AgCu3S3 (R-3, #148) | DFT (r2SCAN) | DOS(EF): 0.77 per eV per atom
Pt2RhSc4Zn (R-3m, #166) | DFT (r2SCAN) | DOS(EF): 0.48 per eV per atom
BaMgSn6 (P4/mmm, #123) | DFT (r2SCAN) | DOS(EF): 0.55 per eV per atom
PtAg15 (P-6m2) | DFT (r2SCAN) | DOS(EF): 0.28 per eV per atom
Ca6O8Ta (Fm-3m, #225) | DFT (r2SCAN) | DOS(EF): 0.31 per eV per atom
AuSnNb2S4 (P-3m1) | DFT (r2SCAN) | DOS(EF): 0.22 per eV per atom
GeMoSc (Pnma, #62) | DFT (r2SCAN) | DOS(EF): 0.45 per eV per atom
As6Eu5Sn2 (Pbam, #55) | r2SCAN+rVV10 | DOS(EF): 0.22 per eV per atom